Computed values

[r²SCAN] K2NiF4-type K2CoF4 [I4/mmm]: volumetric mass density = 3.30 g/cc, energy above the convex hull of competing phases = -5 meV/atom, cohesive energy = 4.14 eV/atom [experiment: density 3.22 g/cm³]